r²SCAN gives GaAl<sub>2</sub>P<sub>2</sub>Sb [I-4m2, tetragonal] ((001)-plane biaxial strain: +1%) a min. optical phonon freq. at Γ (imag. as negative) of 84.75 1/cm, a mean κ<sub>lat</sub> (T = 300 K) of 30.09 W m⁻¹ K⁻¹, a phonon thermal conductivity κ<sub>ph</sub> in the plane normal to c at 300 K of 35.35 W m⁻¹ K⁻¹ and an isotropic average of the lattice thermal conductivity tensor at 300 K in the absence of isotopic disorder of 31.07 W m⁻¹ K⁻¹.

r²SCAN gives Sc<sub>4</sub>AsP<sub>2</sub>Te [Cmmm, orthorhombic] a min. optical phonon freq. at Γ (imag. as negative) of 108.6 1/cm.

rev-vdW-DF2 predicts that Te<sub>2</sub>As<sub>2</sub>S [R-3m, rhombohedral] has a min. optical phonon freq. at Γ (imag. as negative) of 49.65 1/cm.

GGA-PBEsol predicts that the V-Ni-Pt compound VNiPt<sub>2</sub> [P4/mmm, tetragonal] has a min. optical phonon freq. at Γ (imag. as negative) of 92.71 1/cm.

PET-OMAD-S (machine-learned potential) predicts that In<sub>4</sub>Ga<sub>3</sub>N<sub>2</sub>As<sub>5</sub> [R3m, rhombohedral] has a min. optical phonon freq. at Γ (imag. as negative) of 25.03 1/cm.

HSE predicts that CaSb<sub>2</sub>S<sub>3</sub>O [Cm, monoclinic] has a min. optical phonon freq. at Γ (imag. as negative) of -104.5 1/cm.

GGA-PBEsol predicts that half-Heusler LiZnAs [F-43m] has a min. optical phonon freq. at Γ (imag. as negative) of 183.2 1/cm, a mean κ<sub>lat</sub> (T = 300 K) of 6.541 W m⁻¹ K⁻¹ and an isotropic average of the lattice thermal conductivity tensor at 300 K in the absence of isotopic disorder of 6.697 W m⁻¹ K⁻¹.

MACE-MPA-0 (machine-learned potential) gives InB3P4 [Cm] a min. optical phonon freq. at Γ (imag. as negative) of 85.64 1/cm.

MACE-MPA-0+D3(BJ) (machine-learned potential) predicts that ScInN<sub>2</sub> (scandium indium nitride) [P4/nmm, tetragonal] has a min. optical phonon freq. at Γ (imag. as negative) of 105.3 1/cm.

HSEsol+SOC gives CaSF [C2/m, monoclinic] (lattice fixed to that of BaSF) a min. optical phonon freq. at Γ (imag. as negative) of -74.02 1/cm.

GGA-PBEsol gives ZnSc<sub>2</sub>HfO<sub>6</sub> (zinc scandium hafnium oxide) [R-3, rhombohedral] a min. optical phonon freq. at Γ (imag. as negative) of 122.5 1/cm, an orientationally averaged electronic relative permittivity ε<sub>r</sub>,∞ of 4.531, an isotropically averaged refractive index n(λ → ∞) of 2.129 and a birefringence (n<sub>e</sub> − n<sub>o</sub>) of -0.290.

GGA-PBEsol predicts that CsLiTe [Pnma] has a min. optical phonon freq. at Γ (imag. as negative) of 27.98 1/cm, an orientationally averaged electronic relative permittivity ε<sub>r</sub>,∞ of 4.223 and an isotropically averaged refractive index n(λ → ∞) of 2.055.

GGA-PBEsol gives RbNbCl<sub>6</sub> (rubidium niobium chloride) [R-3, rhombohedral] (pressure: 8 GPa) a min. optical phonon freq. at Γ (imag. as negative) of 89.58 1/cm, an orientationally averaged electronic relative permittivity ε<sub>r</sub>,∞ of 5.317, an isotropically averaged refractive index n(λ → ∞) of 2.306 and a birefringence (n<sub>e</sub> − n<sub>o</sub>) of -0.005.

SevenNet-0 (machine-learned potential) predicts that PbGeSTe [Cm] (remark: doubtful: it relaxed to a cell whose proportions differ from the given one's by over 8%) has a min. optical phonon freq. at Γ (imag. as negative) of 26.12 1/cm.

HSE06+D3(BJ) predicts that ZrP<sub>2</sub>O<sub>6</sub>F<sub>2</sub> [P-3m1, trigonal] has a min. optical phonon freq. at Γ (imag. as negative) of 37.95 1/cm.

DFT-LDA gives InGaSe2I2 [Cm] (+1.5% biaxial strain in the (010) plane) a min. optical phonon freq. at Γ (imag. as negative) of 23.14 1/cm.

HSE predicts that InTa3B8 [P6/mmm] has a min. optical phonon freq. at Γ (imag. as negative) of -44.63 1/cm.

r²SCAN gives the La-Lu-In compound LaLu<sub>2</sub>In [P4/mmm, tetragonal] a min. optical phonon freq. at Γ (imag. as negative) of 68.91 1/cm.

MACE-MPA-0+D3(BJ) (machine-learned potential) predicts that the Ta-Ir-Bi compound Ta<sub>4</sub>Ir<sub>5</sub>Bi<sub>5</sub> [I-4, tetragonal] has a min. optical phonon freq. at Γ (imag. as negative) of 36.44 1/cm.

r²SCAN predicts that the Co-Ni-Cu compound CoNi<sub>2</sub>Cu [R-3m, rhombohedral] has a min. optical phonon freq. at Γ (imag. as negative) of 96.46 1/cm.

GGA-PBEsol gives Ge<sub>5</sub>SSe<sub>2</sub>Te<sub>2</sub> [R3m, rhombohedral] a min. optical phonon freq. at Γ (imag. as negative) of 43.05 1/cm.

r2SCAN+D3(BJ) predicts that Ti4SnGeAs2Te4 [I-42m] has a min. optical phonon freq. at Γ (imag. as negative) of 73.49 1/cm.

r²SCAN gives HfSi<sub>5</sub>C<sub>6</sub> [R3, rhombohedral] ((0001)-plane biaxial strain: +3%) a min. optical phonon freq. at Γ (imag. as negative) of 123.3 1/cm, an orientationally averaged electronic relative permittivity ε<sub>r</sub>,∞ of 8.027, an isotropically averaged refractive index n(λ → ∞) of 2.833 and a birefringence (n<sub>e</sub> − n<sub>o</sub>) of 0.051.

r²SCAN predicts that CdZn<sub>2</sub>Te<sub>3</sub> (cadmium zinc telluride) [Cmc2<sub>1</sub>, orthorhombic] has a min. optical phonon freq. at Γ (imag. as negative) of 30.30 1/cm, a mean κ<sub>lat</sub> (T = 300 K) of 5.488 W m⁻¹ K⁻¹ and an isotropic average of the lattice thermal conductivity tensor at 300 K in the absence of isotopic disorder of 5.605 W m⁻¹ K⁻¹.

GGA-PBEsol predicts that the Mg-Hf-Ti compound MgHf<sub>2</sub>Ti [P4/mmm, tetragonal] has a min. optical phonon freq. at Γ (imag. as negative) of 80.42 1/cm.

GGA-PBEsol gives NaAg<sub>3</sub>ZrSe<sub>4</sub> (sodium silver zirconium selenide) [P-43m, cubic] ((111)-plane biaxial strain: -1%) a min. optical phonon freq. at Γ (imag. as negative) of 38.37 1/cm, an orientationally averaged electronic relative permittivity ε<sub>r</sub>,∞ of 6.031 and an isotropically averaged refractive index n(λ → ∞) of 2.456.

r²SCAN gives Sr2AgAuO4 [C2/m] (-0.5% biaxial strain in the (100) plane) a min. optical phonon freq. at Γ (imag. as negative) of 57.24 1/cm.

GGA-PBEsol gives the Zr-Co-Pt-Zn compound ZrCoPtZn [F-43m, cubic] a min. optical phonon freq. at Γ (imag. as negative) of 139.2 1/cm.

r²SCAN gives LaO$_{6}$Ra$_{2}$Ru [Fm$\bar{3}$m] (remark: not the ground state) a min. optical phonon freq. at Γ (imag. as negative) of 60.17 1/cm.

r²SCAN predicts that Ru<sub>2</sub>Si (ruthenium silicide) [P-62m, hexagonal] has a min. optical phonon freq. at Γ (imag. as negative) of 88.61 1/cm.

r²SCAN predicts that Cu2SiSe3 [Imm2] has a min. optical phonon freq. at Γ (imag. as negative) of 53.27 1/cm, a mean κ<sub>lat</sub> (T = 300 K) of 5.103 W m⁻¹ K⁻¹ and an isotropic average of the lattice thermal conductivity tensor at 300 K in the absence of isotopic disorder of 5.166 W m⁻¹ K⁻¹.

PET-MAD-S 1.6 (machine-learned potential) gives LiVF6 [Fm-3m] a min. optical phonon freq. at Γ (imag. as negative) of -58.51 1/cm.